DFT results

Compound  Symmetry  Method  Result
tetragonal IrMgY4Si2  I4/mcm  r²SCAN  unit cell volume 738.6 Å³; number of formula units Z 4
trigonal PbAl3Au2  P-3m1  r²SCAN  unit cell volume (12 atoms) 250.6 Å³; volume per atom 20.88 Å³
monoclinic Zn2GeO3  P21  r²SCAN  unit cell volume 324.7 Å³; number of formula units Z 4
rhombohedral Al2CuNi  R3m  HISS  unit cell volume (hexagonal axes, 12 atoms) 153.4 Å³